{"compound": "Nb3Sb2Te5", "space_group": "I-43m", "method": "r2SCAN+D4", "net spin moment [μB/atom]": 0.00}
{"compound": "YSbS3", "space_group": "P21/m", "system": "native antimony interstitial", "method": "r2SCAN+rVV10 with HSE06 band edges", "remark": "further charges may be stable", "(3+/+) CTL above the VBM [eV]": 0.65, "(3+/+) CTL below the CBM [eV]": 0.74}
{"compound": "InGa5", "space_group": "Immm", "method": "r²SCAN", "average QTAIM charge of In [e]": 0.31, "average QTAIM charge of Ga [e]": -0.06}
{"compound": "zinc-blende mercuric telluride", "system": "ε_biax = -1.5% in the (001) plane", "method": "BEEF-vdW", "softest optical mode frequency at q = 0 (negative if unstable) [cm⁻¹]": 92.16}